1. ordered Cd0.75Zn0.25Se (space group No. 215): r²SCAN+rVV10 formation energy relative to the convex hull 9 meV per atom, atomization energy per atom 2.80 eV atom⁻¹, D_calc 5.57 g/cm³
2. Cl8 Na1 Pu2 Tl1 (space group No. 10): r²SCAN+U formation energy relative to the convex hull 62 meV per atom, D_calc 4.34 g/cm³
3. brannerite-type MgV2O6 (space group No. 12): r²SCAN+rVV10 formation energy relative to the convex hull 24 meV per atom, atomization energy per atom 5.88 eV atom⁻¹, D_calc 3.33 g/cm³
4. tetragonal CsSrCl3: r²SCAN+rVV10 formation energy relative to the convex hull 21 meV per atom, atomization energy per atom 4.02 eV atom⁻¹, D_calc 3.14 g/cm³
5. C12H12GdNaO12 (space group No. 20): r²SCAN+rVV10 formation energy relative to the convex hull 136 meV per atom, atomization energy per atom 5.19 eV atom⁻¹, D_calc 2.28 g/cm³
6. Br1 Cl3 Pt1 (space group No. 9): r²SCAN+rVV10 formation energy relative to the convex hull 12 meV per atom, atomization energy per atom 2.86 eV atom⁻¹, D_calc 5.13 g/cm³, formation energy E_f calculated with spin–orbit coupling (SOC) -0.557 eV atom⁻¹
7. I3 Li6 N1 (space group No. 87): r²SCAN formation energy relative to the convex hull 15 meV per atom, atomization energy per atom 2.82 eV atom⁻¹, D_calc 3.36 g/cm³, formation energy E_f calculated with spin–orbit coupling (SOC) -1.007 eV atom⁻¹
8. Cs1 Na1 S3 Ti1 (space group No. 15): r²SCAN+rVV10 formation energy relative to the convex hull 4 meV per atom, atomization energy per atom 4.26 eV atom⁻¹, D_calc 3.18 g/cm³